First-principles data

tetragonal LuScMg4Rh4 (space group P4/mmm), (0 0 1) surface plane
functional: r²SCAN
surface formation energy: 0.6 J/m2

orthorhombic MgB2C2 (space group Pnnm), (0 1 0) surface plane
functional: r²SCAN
surface formation energy: 1.5 J/m2